{"compound": "ScPd9Bi2", "space_group": "P4/mmm", "method": "r2SCAN", "N(EF) [per eV per atom]": 0.36}
{"compound": "V(PO4)F", "space_group": "P-1", "method": "HSE06", "largest sphere-integrated V moment magnitude [μ_B]": 0.81}
{"compound": "Ba5Ca4", "space_group": "I4/mmm, No. 139", "method": "r2SCAN", "magnetization [T]": 0.014, "degree of spin polarisation at the Fermi energy [%]": 1}
{"compound": "C14H17N5O", "space_group": "P-1, No. 2", "method": "r²SCAN+rVV10", "energy above the ground-state hull [meV per atom]": 278, "cohesive energy per atom [eV per atom]": 4.72, "density [g/cm³]": 1.40}
{"compound": "TiVSi", "space_group": "P4/nmm, No. 129", "system": "+2% uniaxial strain along [100], other dimensions held", "method": "MACE-MPA-0 (machine-learned potential)", "minimum optical phonon frequency ω_min at the Γ point (imaginary modes negative) [cm^-1]": 147.4}
{"compound": "Pd4Ag", "space_group": "Immm, No. 71", "method": "r2SCAN", "lightness in the CIE L*a*b* color space": 85, "a*": 1, "CIE b*": 3, "CIELAB chroma": 3}
{"compound": "C11H12ClN3S2", "space_group": "P-1", "method": "r²SCAN+rVV10", "H–N nearest-neighbor distance [angstrom]": 1.03, "C–H nearest-neighbor distance [angstrom]": 1.08, "C–N nearest-neighbor distance [angstrom]": 1.34, "nearest-neighbour C–C distance [angstrom]": 1.35, "C–S nearest-neighbor distance [angstrom]": 1.66, "H–Cl nearest-neighbor distance [angstrom]": 2.05}
{"compound": "Y5Rh2Te2", "space_group": "Cmce, No. 64", "method": "r²SCAN+rVV10", "Y-4d N(EF) per eV per Y atom": 0.61, "Rh-4d N(EF) per eV per Rh atom": 0.14, "Te-5s N(EF) per eV per Te atom": 0.006, "Te-5p N(EF) per eV per Te atom": 0.074}
{"compound": "EuNiIn2", "space_group": "Cmcm, No. 63", "method": "r2SCAN", "elastic stiffness constant C11 [GPa]": 108, "elastic stiffness constant C12 [GPa]": 46.7, "elastic stiffness constant C13 [GPa]": 58.9, "elastic stiffness constant C22 [GPa]": 64.2, "elastic stiffness constant C23 [GPa]": 40.2, "elastic stiffness constant C33 [GPa]": 103}
{"compound": "TaRu3", "space_group": "P-6m2, No. 187", "method": "r2SCAN", "nearest-neighbour Ru–Ru distance [angstrom]": 2.62, "nearest-neighbour Ta–Ta distance [angstrom]": 2.75}
{"compound": "Mg14SnSb", "space_group": "P-6m2, No. 187", "method": "r2SCAN", "shear modulus G [GPa]": 19.5, "Young's modulus [GPa]": 50.9, "Poisson's ratio σ": 0.30, "density [g/cm³]": 2.67, "bulk modulus (K) [GPa]": 43.2, "universal anisotropy": 0.33}
{"compound": "Na2InYIBr5", "space_group": "P1, No. 1", "method": "r²SCANh", "calculated direct gap Eg,dir [eV]": 4.063}